{"formula": "orthorhombic strontium pyroniobate (010) on cubic indium phosphide (100)", "xc": "r2SCAN+rVV10 with HSE06 band edges", "VBO (Sr2Nb2O7 relative to InP) [eV]": -3.18, "CBO (Sr2Nb2O7 relative to InP) [eV]": -0.509}
{"formula": "cubic silicon(110) on tetragonal copper gallium sulfide (110)", "xc": "HSE06", "remark": "not checked against measurements", "VBO (Si relative to CuGaS2) [eV]": 0.89, "CBO (Si relative to CuGaS2) [eV]": -0.17}
{"formula": "perovskite lanthanum lutetium oxide (100) on double perovskite tricalcium tungstate (10-1)", "xc": "r2SCAN+rVV10 with HSE06 band edges", "VBO (LaLuO3 relative to Ca3WO6) [eV]": 0.39, "CBO (LaLuO3 relative to Ca3WO6) [eV]": 2.33}
{"formula": "P42/ncm AuBr(001) on Pnma SrCaGe(001)", "xc": "r2SCAN+rVV10 with HSE06 band edges", "VBO (AuBr relative to SrCaGe) [eV]": -0.287, "CBO (AuBr relative to SrCaGe) [eV]": 1.36}
{"formula": "I4/mmm BaO2(110) on Pmc21 AlInN2(110) [wurtzite (10-10)]", "xc": "r2SCAN+rVV10 with HSE06 band edges", "VBO (BaO2 relative to AlInN2) [eV]": -0.659, "CBO (BaO2 relative to AlInN2) [eV]": 0.683}
{"formula": "R-3m RbLuO2(10-14) on C2/c MgGeO3(11-1)", "xc": "r2SCAN+rVV10 with HSE06 band edges", "VBO (RbLuO2 relative to MgGeO3) [eV]": 0.25, "CBO (RbLuO2 relative to MgGeO3) [eV]": 0.83}
{"formula": "Fm-3m NaF(100) on Fm-3m KCl(100), fit 2", "xc": "r2SCAN+rVV10 with HSE06 band edges", "VBO (NaF relative to KCl) [eV]": -1.06, "CBO (NaF relative to KCl) [eV]": 1.19}
{"formula": "I-42d CuInS2(110) on F-43m GaP(110)", "xc": "HSE06", "VBO (CuInS2 relative to GaP) [eV]": -0.04}
{"formula": "Pc Ag2ZnSiS4(010) on I4/mmm Sr2TiO4(110)", "xc": "r2SCAN+rVV10 with HSE06 band edges", "VBO (Ag2ZnSiS4 relative to Sr2TiO4) [eV]": 1.13, "CBO (Ag2ZnSiS4 relative to Sr2TiO4) [eV]": 0.57}
{"formula": "P4/nmm BiOF(001) on I4/mmm Ba2ZrO4(001)", "xc": "r2SCAN+rVV10 with HSE06 band edges", "VBO (BiOF relative to Ba2ZrO4) [eV]": -0.89}
{"formula": "fluorite thorium dioxide (110) on β-ZrMo2O8(001)", "xc": "r2SCAN+rVV10 with HSE06 band edges", "VBO (ThO2 relative to ZrMo2O8) [eV]": 0.73, "CBO (ThO2 relative to ZrMo2O8) [eV]": 2.44}
{"formula": "cubic potassium chloride (100) on orthorhombic magnesium tetraboride (101)", "xc": "r2SCAN+rVV10 with HSE06 band edges", "VBO (KCl relative to MgB4) [eV]": -4.94, "CBO (KCl relative to MgB4) [eV]": 0.981}